Computed values

Zr3Ti2Zn (No. 123) / PET-MAD-S 1.6 (machine-learned potential) / unit cell volume (6 atoms): 119.3 Å³ / volume per atom: 19.88 Å³
Heusler YPd2Sb / DFT-PBEsol / conventional cell volume: 302.3 Å³ / number of atoms in the cell: 16
Ga2AsSb (P3m1) / PBE+D3(BJ) / volume of the unit cell: 103.3 Å³ / number of formula units Z: 1
Sr19Cu19O41 (No. 65) / DFT-r2SCAN / cell volume (Z = 2): 2048 Å³